Simulation summary

Crystal; Symmetry; Functional; Result
RuNiCoGa; F-43m; LDA; "unit-cell volume 185.3 Å³; number of formula units Z 4"
V₅Rh₄Pd intermetallic; P4/mmm, #123; r²SCAN; unit-cell volume (10 atoms) 135.8 Å³